DFT results

| compound | space group | functional | result |
|---|---|---|---|
| CoPt3 | Pm-3m | DFT-LDA | volume of the unit cell 55.19 Å³; number of atoms in the cell 4 |
| YOsO4 | P2/c | r²SCAN | unit cell volume (12 atoms) 148.0 Å³; volume per atom 12.33 Å³ |
| Bi2O2Te | I4/mmm | PET-OMat-S (machine-learned potential) | conventional cell volume 207.7 Å³; number of atoms in the cell 10; volume per atom 20.77 Å³ |
| SrRuAgP | P4/nmm | r²SCAN | unit cell volume 174.3 Å³; number of atoms in the cell 8 |
| ScInS3 | Fddd | r²SCAN | unit cell volume 1794 Å³; number of atoms in the cell 80 |
| half-Heusler YNiSb | - | GGA-PBEsol | cell volume 246.5 Å³; number of atoms in the cell 12 |
| Nb3Si | I-4 | r²SCAN | cell volume (Z = 8) 545.3 Å³ |
| Ba2Pd6BiAs | R-3m | r²SCAN | volume of the unit cell (hexagonal axes) 709.8 Å³; number of atoms in the cell 30 |
| ThZr3Se6 | C2/m | r2SCAN+rVV10 | unit cell volume 503.8 Å³; number of formula units Z 2 |
| BaNi2F6 | Fm-3m | r2SCAN+U | volume of the conventional unit cell 513.4 Å³; number of formula units Z 4 |
| Ta4C3SCl | R3m | r²SCAN | conventional cell volume (hexagonal axes, 27 atoms) 375.6 Å³; volume per atom 13.91 Å³ |
| C7H5Br2NO2 | P-1 | rVV10 | unit cell volume 406.9 Å³; number of atoms in the cell 34 |
| Sb4ScBi3Se6Te6 | Pm | HSE06+D3 | cell volume (20 atoms) 603.1 Å³ |
| CrB-type YSi | - | r2SCAN+SOC | unit cell volume 173.8 Å³; number of atoms in the cell 8 |
| MgZnGa4O8 | F-43m | PET-OMat-S (machine-learned potential) | cell volume 606.1 Å³; number of formula units Z 4; volume per atom 10.82 Å³ |
| Ga18O18(AsO4)5(PO4) | P1 | r2SCANh | unit cell volume 750.4 Å³; number of atoms in the cell 66 |
| La2Mo5O2N7 | P4/mmm | r²SCAN | unit cell volume 194.2 Å³; number of atoms in the cell 16 |
| Ni8CuAu3 | P-6m2 | MACE-MPA-0 (machine-learned potential) | conventional cell volume (Z = 1) 156.7 Å³; volume per atom 13.06 Å³ |
| BaSrMg4 | P63mc | GGA-PBEsol | cell volume (12 atoms) 376.8 Å³; volume per atom 31.40 Å³ |
| MgTi2 | I4/mmm | r²SCAN | unit cell volume (Z = 2) 112.9 Å³ |
| HBiSe2O6 | Cmc21 | rVV10 | volume of the unit cell (Z = 4) 685.2 Å³ |
| InGa5P5Sb | P3m1 | SevenNet-0 (machine-learned potential) | volume of the conventional unit cell (Z = 1) 276.0 Å³ |
| ZnMoO4 | P2/c | r2SCAN+rVV10 | unit cell volume (12 atoms) 129.3 Å³ |
| chalcopyrite ZnGeP2 | I-42d | MS2 | conventional cell volume (16 atoms) 315.8 Å³; volume per atom 19.74 Å³ |
| V5W3Sn | Imm2 | r²SCAN | cell volume (Z = 2) 271.2 Å³ |
| KSr2Ta3O9 | P-3m1 | r²SCAN | unit cell volume (Z = 1) 194.6 Å³; volume per atom 12.97 Å³ |
| CoNi3O6 | R3 | GGA-PBE | unit cell volume (hexagonal axes) 272.4 Å³; number of formula units Z 3 |
| TaVH | Cm | MACE-MPA-0 (machine-learned potential) | unit cell volume (6 atoms) 68.79 Å³ |
| Hf3GeO8 | P-4m2 | GGA-PBE | conventional cell volume (Z = 1) 133.0 Å³; volume per atom 11.08 Å³ |
| K2TlAsCl6 | R3 | r²SCAN | unit cell volume (hexagonal axes) 944.7 Å³; number of atoms in the cell 30 |
| Mg5CdHfO8 | Immm | GGA-PBEsol | unit-cell volume (30 atoms) 332.3 Å³ |
| Ac4SbS3 | R-3m | r²SCAN | volume of the conventional unit cell (hexagonal axes, Z = 3) 743.0 Å³ |